Calculated properties

According to a learned potential, harmonic, on a structure that the potential relaxed and DFT didn't, Bi(IO3)(SO4) (space group P21/c) has an upper-to-lower edge frequency ratio of the lowest phonon band gap (machine-learning potential, 1 if no gap) of 1.11, an E_ZP (ML potential) of 79.7 meV per atom and a MLIP vibrational entropy S_vib at 298 K of 214 J/(mol K).
At the a learned potential, harmonic, on a structure that the potential relaxed and DFT didn't level, CrTi7S24 (space group Cm) shows an upper-to-lower edge frequency ratio of the lowest phonon band gap (machine-learning potential, 1 if no gap) of 1.34, an E_ZP (ML potential) of 48.8 meV per atom and a MLIP vibrational entropy S_vib at 298 K of 771 J/(mol K).
At the PET-OMat, harmonic, on a structure that the potential relaxed and DFT didn't level, tetragonal MnInAl2 intermetallic (space group No. 129) shows an upper-to-lower edge frequency ratio of the lowest phonon band gap (machine-learning potential, 1 if no gap) of 1, an E_ZP (ML potential) of 36.5 meV per atom and a MLIP vibrational entropy S_vib at 298 K of 132.8 J/(mol K).
At the PET-MAD, harmonic, on a structure that the potential relaxed and DFT didn't level, orthorhombic CoAlB (cobalt aluminum boride) (space group No. 62) shows an upper-to-lower edge frequency ratio of the lowest phonon band gap (machine-learning potential, 1 if no gap) of 1.13, an E_ZP (ML potential) of 66.8 meV per atom and a MLIP vibrational entropy S_vib at 298 K of 50.4 J/(mol K).
At the a learned potential, harmonic, on a structure that the potential relaxed and DFT didn't level, trigonal CrO6TeY (space group No. 149) shows an upper-to-lower edge frequency ratio of the lowest phonon band gap (machine-learning potential, 1 if no gap) of 1.19, an E_ZP (ML potential) of 76.6 meV per atom and a MLIP vibrational entropy S_vib at 298 K of 144.9 J/(mol K).
At the PET-MAD, harmonic, on a structure that the potential relaxed and DFT didn't level, orthorhombic SrLaCuN2 (strontium lanthanum copper nitride) (space group No. 63) shows an upper-to-lower edge frequency ratio of the lowest phonon band gap (machine-learning potential, 1 if no gap) of 1.4, an E_ZP (ML potential) of 44.2 meV per atom and a MLIP vibrational entropy S_vib at 298 K of 143.0 J/(mol K).
According to PET-OMat, harmonic, on a structure that the potential relaxed and DFT didn't, orthorhombic SrCu2F6 (strontium copper fluoride) (space group No. 62) has an upper-to-lower edge frequency ratio of the lowest phonon band gap (machine-learning potential, 1 if no gap) of 1.07, an E_ZP (ML potential) of 42.6 meV per atom and a MLIP vibrational entropy S_vib at 298 K of 251.1 J/(mol K).
At the PET-MAD, harmonic, on a structure that the potential relaxed and DFT didn't level, orthorhombic Ca2RhSi (calcium rhodium silicide) (space group No. 26) shows an upper-to-lower edge frequency ratio of the lowest phonon band gap (machine-learning potential, 1 if no gap) of 1.12, an E_ZP (ML potential) of 30.7 meV per atom and a MLIP vibrational entropy S_vib at 298 K of 140.0 J/(mol K).